Simulation summary

We ran r2SCAN with HSE06 band edges on Mg on Al's site in CuMg2AlSe4 [I-42m] (remark: further charges may be stable) and found that its no. of unpaired electrons for defect charge 0 is 1 and its no. of unpaired electrons for defect charge -1 is 0.00. When Ca3Al2Sn4 [C2/m] is calculated with r2SCAN, the compression modulus is 44 GPa. We ran r2SCAN+SOC on PdRu$_2$Hf$_3$ (110) [P4/mmm] (t$_{film}$ = 9.0 Å) and found that its density of states N(E) averaged over approximately E$_F$ ± 0.2 eV is 0.651 states/eV per atom. We ran PBEsol on AlGaPSb [Pmc2$_1$] and found that its polycrystalline shear wave velocity is 2.922 km s⁻¹ and its Debye characteristic temperature from elastic data is 334.4 K. When C$_{16}$H$_{19}$NO$_2$ [P2$_1$] is calculated with HSE06, the theoretical smallest valence-to-conduction band separation at the same k-point is 4.92 eV and the theoretical E$_g$ (with SOC) is 4.92 eV. We ran r2SCAN on TiHf$_2$Sc$_3$N$_6$ [C2/m] and found that its light transmittance τ$_v$ of a 10 nm layer is 83 %, its bandwidth of hyperbolic dispersion is 0.00 eV and its mean ε2 over 800–2500 nm (interband only, no Drude term) is 19. When SnTl$_2$O$_3$ [Pnma] is calculated with r2SCAN, the shear modulus G is 24 GPa and the Young's modulus E is 61 GPa. We ran r2SCAN with HSE06 band edges on LaPd5 on GaSb(001) (remark: this method failed its lab check) and found that its E$_c$ − E$_F$ at the interface is 0.41 eV and its E$_F$ − E$_v$ at the interface is 0.13 eV. When Pb$_2$LiSbTe$_4$ [P2/m] is calculated with r2SCAN+rVV10, the Bader partial charge averaged over Li sites is 0.90 e, the Bader partial charge averaged over Pb sites is 0.74 e, the Bader partial charge averaged over Sb sites is 0.66 e and the Bader partial charge averaged over Te sites is -0.76 e. When MoW$_2$S$_3$Se$_3$ [Cm] is calculated with LDA (remark: doubtful: it includes the strain energy of another functional's geometry), the heat of formation is -0.83 eV atom⁻¹. When Al$_2$Zn$_2$Sr [I4/mmm] is calculated with r2SCAN (remark: metallic, and in good metals electrons carry most of the heat), the electronic thermal conductivity LσT at 300 K (Wiedemann–Franz) is 69 W/mK, the B/G ratio is 1.88, the longitudinal speed of sound is 4.77 km s⁻¹, the transverse elastic wave velocity v$_t$ is 2.66 km s⁻¹, the mean sound speed is 2.96 km s⁻¹, the T$_D$ is 320 K and the theoretical minimum κ$_L$ is 0.74 W/mK. We ran r2SCAN on SnRu$_8$Hf$_4$Ge$_3$ [Pm-3m] and found that its heat of formation is -0.71 eV atom⁻¹. When O on the F site (O$_\text{F}$) in BaZnBO$_3$F [P-6] is calculated with r2SCAN with HSE06 band edges, the ZPL of the conduction-band-to-defect transition (initial charge state 0) is 3.57 eV, the reorganisation energy λ for electron capture by a centre of charge 0 is 1.14 eV, the average phonon energy for electron capture in charge state 0 is 56 meV, the lower bound on the Huang–Rhys factor S for electron capture in charge state 0 is 20.4, the classical barrier for electron capture by multiphonon emission at a center of charge 0 is 1.29 eV and the PL peak position for radiative electron capture by the 0 charge state is 2.43 eV. When LiMnP3O9 [P-6c2] is calculated with r2SCAN+U, the max. atomic moment is 4.34 μ_B, the spontaneous magnetization is 0.00 T and the ferromagnetic stabilization energy relative to the lowest competing magnetic order is -2 meV per magnetic atom. We ran r2SCAN+rVV10 on Rb$_2$SbBr$_5$ (111) [I4mm] and found that its surface energy γ is 0.20 J/m2. When the (100) surface of KSrCeSbO6 [F-43m] is calculated with r2SCAN (remark: may be polar), the surface energy γ is 1.12 J/m2. We ran r2SCAN on PdCa$_3$Ba [Cm] and found that its mean atoms-in-molecules (AIM) basin volume for Ba is 45.6 Å³, its mean atoms-in-molecules (AIM) basin volume for Ca is 29.8 Å³ and its mean atoms-in-molecules (AIM) basin volume for Pd is 65.1 Å³. We ran r2SCAN+U on BaAgFeF7 [Cc] and found that its m$_e$* (2° from a*) is 26 m₀ and its conduction-band effective mass along b is 34 m₀. We ran r2SCAN on AlPd$_4$Ni [Cmmm] and found that its ω$_p$ is 3.42 eV, its square root of the mean-square Fermi velocity is 3.52 ×10⁵ m/s, its resistivity–mean free path product (ρλ) is 18.7 ×10⁻¹⁶ Ω m², its minimum plasma energy ħω_p is 2.89 eV, its maximum plasma energy ħω_p is 3.83 eV and its ρ × λ (best axis) is 14.4 ×10⁻¹⁶ Ω m². We ran r2SCAN+rVV10 on C10H5FN2 [P-1] and found that its single-crystal elastic constant C45 is 1.5 GPa, its single-crystal elastic constant C46 is 2.0 GPa and its single-crystal elastic constant C56 is 2.3 GPa. When In$_5$Cu$_2$Sr (001) [C2/m] (t$_{film}$ = 4.0 Å) is calculated with HSE06, the theoretical electronic band gap is 0.00 eV. When a neutral missing La atom (v$_\text{La}$) in SnPtLa [P31m] (27 atoms per supercell) is calculated with HSE06, the density of states N(E) averaged over approximately E$_F$ ± 0.4 eV is 0.310 states/eV per atom. We ran r2SCAN on amorphous W$_{0.68}$Zr$_{0.32}$ alloy (remark: a learned potential made the glass) and found that its density d is 13.8 g/cm3. When electrons in CrN$_2$ [P-6m2] is calculated with r2SCAN + spin-orbit coupling (remark: The undoped crystal's own electrons and holes change the coefficient by 10 μV/K or more up to 10¹⁸ per cm³ at 600 K and up to 10²⁰ at 900 K, and the second set's often at heavier doping and lower temperature too. Those values, of which some even have their sign reversed, hang on the gap, and on giving electrons and holes the same relaxation time. r2SCAN usually makes a gap too narrow. HSE06 gives these bands a gap of 0.47 eV), the Seebeck coefficient at 300 K and a carrier concentration of 1e+18 cm⁻³ is -573 uV/K, the Seebeck coefficient at 300 K and a carrier concentration of 1e+19 cm⁻³ is -376 uV/K, the Seebeck coefficient at 300 K and a carrier concentration of 1e+20 cm⁻³ is -189 uV/K and the Seebeck coefficient at 300 K and a carrier concentration of 1e+21 cm⁻³ is -65 uV/K. When Gd$_3$Se$_4$O$_{12}$F [P6$_3$mc] is calculated with r2SCAN, the per-atom electron population of the occupied Gd(5d) states is 1.1, the Gd 5d-band center vs. VBM (occupied states) is -3.29 eV, the per-atom electron population of the occupied Gd(4f) states is 7.1, the Gd 4f-band center vs. VBM (occupied states) is -2.57 eV, the per-atom electron population of the occupied Se(4p) states is 2.1 and the Se 4p-band center vs. VBM (occupied states) is -4.57 eV. When Hf$_2$B [R-3m] is calculated with HSE06, the density of states N(E) averaged over approximately E$_F$ ± 0.2 eV is 0.419 states/eV per atom. We ran r2SCAN+rVV10 on amorphous Si92B8 at 2.429 g/cm³ (remark: a learned potential made the glass) and found that its elastic modulus is 126.728 GPa, its mean coordination number ⟨r⟩ is 4.070, its average nearest-neighbor bond length is 2.298 Å, its ΔE$_f$ is 0.291 eV atom⁻¹ and its pressure (p) is 1.471 GPa. When Zn$_3$CuZr$_2$ [P6$_3$/mmc] is calculated with r2SCAN, the spontaneous magnetization is 0.30 T and the spin polarisation at the Fermi level is 1 %. We ran r2SCAN on CoIr$_3$Ru$_3$ [R3m] and found that its magnetization M is 0.28 μB per atom. When the (100) surface of L12 Cu3Ag [Pm-3m] is calculated with r2SCAN, the surface energy γ is 1.42 J/m2. When Ba2LuInSe5 [Cmc21] (at 600 K) is calculated with r2SCAN+rVV10, the median mean free path Λ of thermal energy carriers is 11 nm, the median group velocity of heat-carrying phonons is 1.6 km s⁻¹ and the median phonon scattering time for heat-carrying modes is 6.5 ps. We ran r2SCAN + spin-orbit coupling on electrons in Zn$_2$Ba$_2$O$_2$TeSe [P3m1] and found that its Seebeck coefficient at 600 K and a carrier concentration of 1e+18 cm⁻³ is -446 uV/K, its Seebeck coefficient at 600 K and a carrier concentration of 1e+19 cm⁻³ is -252 uV/K and its Seebeck coefficient at 600 K and a carrier concentration of 1e+20 cm⁻³ is -82 uV/K.